DFT results

[r2SCAN] Zr4PdSn in P4/mcc: average QTAIM atomic volume of Zr = 19.8 Å3, average QTAIM atomic volume of Pd = 23.8 Å3, average QTAIM atomic volume of Sn = 27.1 Å3